We ran MACE-MPA-0 (machine-learned potential) on cubic ZrPbO3 and found that its unit cell volume (5 atoms) is 74.46 Å³.